We ran DFT-PBE on NaAu3Al2 (P6/mmm) and found that its density is 9.27 g/cm³, its energy above competing phases is 32 meV/atom, its cohesive energy is 3.22 eV/atom and its states at Fermi level is 0.29 per eV per atom. We ran DFT (r2SCAN) on bcc W and found that its density of states within about 0.2 eV of the Fermi level is 0.393 states/eV per atom and its mean Fermi velocity is 8.634 10⁵ m/s. We ran r²SCAN+rVV10 on Mn6Sb2Se3 (R3m, no. 160) and found that its formation energy is -0.5 eV/atom. When V2IrB2 (Immm, no. 71) is calculated with DFT (r2SCAN), the density is 10.10 g/cm³, the energy above competing phases is 152 meV/atom, the cohesive energy is 6.42 eV/atom and the states at Fermi level is 0.69 per eV per atom.